Calculated properties

Q: What does r²SCAN give for Sc₂K₂P₂O in I4/mmm, #139?
A: The electron effective mass is 0.36 m_0.

Q: What does r²SCAN+SOC give for HgCaCl₂ in R3̄m, #166 (sheared by +1.12% between the [0001] and [112̄0] axes)?
A: The E(ε) − E(0) is 0.026 meV/atom and the shearing stress is 0.023 GPa.

Task: estimate the HSE12s result for Sc₃SbSe₂ in Immm, #71 (under an applied pressure of 0.5 GPa) (remark: without LO-TO splitting).
Answer: top zone-centre optical mode 284 cm^-1

Task: estimate the PET-OMat-S (machine-learned potential) result for AuLa in R3̄m, #166 (remark: doubtful: it relaxed to a cell whose proportions differ from the given one's by over 8%).
Answer: formation energy per atom -0.74 eV/atom

Task: estimate the r²SCAN result for Ga₃Sc₁₀Sb₃ in P6̄2m, #189.
Answer: distance between the nearest scandium and gallium atoms 2.80 angstrom, distance between the nearest scandium and antimony atoms 2.84 angstrom and NN Sc–Sc separation 2.86 angstrom

Task: estimate the r²SCAN with HSE06 band edges result for magnesium-site iron in Mg₅Se₄S in Immm, #71 (atomic position 4i: 0, 0, 0.2).
Answer: E(0/+) - E_VBM 0.83 eV, E_CBM - E(0/+) 1.86 eV, E(-/0) - E_VBM 2.54 eV and E_CBM - E(-/0) 0.16 eV

Q: What does HSEsol give for cadmium tin phosphide chalcopyrite?
A: The calculated lowest direct bandgap is 1.20 eV, the calculated E_gap with SO coupling is 1.19 eV, the crystal density is 4.91 g/cm^3 and the energy relative to competing phases is -13 meV/atom.
Measurements on CdSnP2 (I-42d) find a band gap of 1.17 eV (chalcopyrite, direct, lowest interband transition A), a band gap of 1.17 eV (chalcopyrite) and a density of 4.853 g/cm³ (chalcopyrite, X-ray).

Task: estimate the r²SCAN+rVV10 result for Mo₂WTe₂Se₂S₂ in P3m1, #156.
Answer: hull distance 70 meV/atom, cohesive energy Ec 4.70 eV/atom, crystal density 7.19 g/cm^3 and formation energy with SOC -0.577 eV/atom

Q: What does HSE06 give for Mo on Hf's site in amorphous HfSiO4 (mean over sites) (remark: this method missed its lab check; a learned potential made the glass)?
A: The vertical defect level above Ev, charge state +2 to +1 is 3.38 eV, the vertical defect level below Ec, charge state +2 to +1 is 2.56 eV, the vertical defect level above Ev, charge state +1 to +2 is 0.64 eV, the vertical defect level below Ec, charge state +1 to +2 is 5.30 eV, the vertical defect level above Ev, charge state +1 to 0 is 4.29 eV and the vertical defect level below Ec, charge state +1 to 0 is 1.65 eV.

Q: What does r²SCAN with HSE06 band edges give for lanthanum-site zirconium in MoLa₂O₆ in I4₁/acd, #142 (remark: further charges may be stable)?
A: The zero-phonon line for hole capture in charge state 0 is 2.95 eV, the relaxation energy E_rel (hole capture, initial charge 0) is 0.95 eV, the mean phonon energy ħω for hole capture at q = 0 is 74 meV, the classical nonradiative hole-trapping barrier (defect charge 0 before capture) is 1.06 eV, the luminescence band maximum for radiative capture of a hole by the defect with charge 0 is 2.00 eV and the emission linewidth at 300 K for hole capture by the 0 charge state is 0.66 eV.

Task: estimate the r²SCAN result for Y₄C₂SbS in P6̄m2, #187.
Answer: ε2 at 3 eV excluding the intraband (Drude) term 6.0 and ε2 at 5 eV excluding the intraband (Drude) term 8.1

Task: estimate the r²SCAN+rVV10 result for zinc telluride in Cmcm, #63 (remark: metallic, and in good metals electrons carry most of the heat).
Answer: Pugh's ratio B/G 1.77, speed of sound (longitudinal) 3.21 km/s, transverse sound velocity 1.82 km/s, Debye-averaged speed of sound 2.03 km/s, Debye temperature θD 208 K and glass limit of κ_lat 0.45 W/(m·K)
In experiments on ZnTe (F-43m), the longitudinal speed of sound is 3.8 km/s (298 K) and the Debye temperature is 223 K.